Simulation summary

* B4AsBi3 (I-42m): vdW-DF3-opt2 conventional cell volume (16 atoms) 300.0 Å³
* cubic Na2LuAgI6 (Fm-3m, cubic): PBEsol conventional cell volume 1590 Å³, number of formula units Z 4
* rhombohedral La2Cu11Zn6 (R-3m, rhombohedral): r2SCAN conventional cell volume (hexagonal axes) 840.8 Å³, number of formula units Z 3
* tetragonal Cs2CaGeO4 (I-4, tetragonal): r2SCAN conventional cell volume (Z = 2) 328.3 Å³
* cubic Zr3VC4 (Pm-3m, cubic): PBEsol conventional cell volume 94.34 Å³, number of atoms in the cell 8
* hexagonal AgAlO2 (silver aluminum oxide) (P63/mmc, hexagonal): PET-OMAD-S (machine-learned potential) conventional cell volume (Z = 2) 87.74 Å³
* tetragonal HfTiMoAg (P4mm, tetragonal): TM conventional cell volume (4 atoms) 69.87 Å³
* Ca2TaWN5 (Cmc21): r2SCAN conventional cell volume 482.4 Å³, number of atoms in the cell 36
* monoclinic TaNb3N4 (C2, monoclinic): RPBE conventional cell volume (16 atoms) 177.4 Å³
* tetragonal Sr4As2N (I4/mmm, tetragonal): PBEsol conventional cell volume (Z = 2) 383.5 Å³, volume per atom 27.39 Å³
* CaBe2(BO3)2 (Fddd): r2SCAN conventional cell volume 853.6 Å³, number of atoms in the cell 88
* orthorhombic Ba3Sr2Ca3 (Pmmn, orthorhombic): r2SCAN conventional cell volume (16 atoms) 869.6 Å³
* cubic KWO3 (Pm-3m, cubic): r2SCAN conventional cell volume (5 atoms) 60.40 Å³
* zinc-blende magnesium selenide: r2SCANh conventional cell volume (8 atoms) 209.9 Å³
* MnPt2 (Immm): PBEsol (remark: not the ground state) conventional cell volume 85.79 Å³, number of formula units Z 2, volume per atom 14.30 Å³
* B1 niobium(IV) carbide: PBEsol conventional cell volume 87.71 Å³, number of atoms in the cell 8